Simulation summary

CsFePO4·6H2O (Imm2) by HSE06 -> size of the largest magnetic moment inside any iron atomic sphere 3.51 Bohr magnetons